Computed values

rhombohedral ordered Mg0.8Zn0.2Se (11-20) surface (#160), top layer Mg4ZnSe5, then Mg4ZnSe5 by r²SCAN+rVV10 -> outer atoms move out from slab middle (Zn) -0.67 Å
Pr3RuI3 (P21/m), (001) surface, ending in 2 I over Pr by r²SCAN+rVV10 -> outer atoms move out from slab middle (I) 0.03 Å
hexagonal Sr6GaN5 (10-12) surface (#193), top layer Sr, then N by r²SCAN -> outer atoms move out from slab middle (Sr) -0.04 Å
orthorhombic Zr2S (010) surface (#58), top layer S (out of ZrS), then half a layer of Zr, Zr (out of ZrS), S, Zr, Zr2S, Zr, Zr, Zr2S, Zr, S, ZrS, 2 Zr, ZrS and S by r²SCAN -> outer atoms move out from slab middle (S) -0.19 Å
thortveitite-type magnesium pyroarsenate (010) surface (#12), top layer Mg, then 2 O by r²SCAN -> outer atoms move out from slab middle (Mg) -0.32 Å
monoclinic NiPt3B2 (010) surface (#12), top layer NiPt3B2, then NiPt3B2 by r²SCAN -> outer atoms move out from slab middle (Ni) -0.03 Å, outer atoms move out from slab middle (B) -0.12 Å
β-Zr2N2S (10-12) surface, top layer Zr, then N by r²SCAN -> outer atoms move out from slab middle (Zr) -0.23 Å
hexagonal Zr5AlSn3 (10-11) surface (#193), top layer half a layer of Al, then Zr by r²SCAN -> outer atoms move out from slab middle (Al) 0.00 Å
tetragonal Sr2CuMnO3S (102) surface (#129), top layer O, then Mn (out of SrMnO), SrO (out of SrMnO) and Cu by r²SCAN -> outer atoms move out from slab middle (O) 0.04 Å
cubic thallium chloroplatinate (110) surface (#225), top layer 2 Cl, then Tl2PtCl2 by r²SCAN+rVV10 -> outer atoms move out from slab middle (Cl) -0.05 Å
cubic sodium hydride (210) surface (#225), top layer half a layer of NaH, then NaH by r²SCAN -> outer atoms move out from slab middle (H) 0.02 Å, outer atoms move out from slab middle (Na) -0.04 Å
monoclinic hafnium(IV) nitride (100) surface (#12), top layer half a layer of Hf, then N by r²SCAN -> outer atoms move out from slab middle (Hf) -0.32 Å
Ru4Al3B2 (P4/mmm), (210) surface, ending in half a plane of Al over Ru by r²SCAN -> outer atoms move out from slab middle (Al) -0.04 Å
monoclinic RbInS2 (110) surface (#15), top layer 2 S, then In by r²SCAN+rVV10 -> outer atoms move out from slab middle (S) 0.03 Å
Cs2CeCl6 (P-3m1), (01-11) surface, ending in 2 Cl over Cl by r²SCAN+rVV10 -> outer atoms move out from slab middle (Cl) -0.02 Å
stannite-type copper manganese tin selenide (001) surface, top layer half a layer of Cu, then 2 Se, pattern: 2 of 2 that end so by r²SCAN -> outer atoms move out from slab middle (Cu) -1.25 Å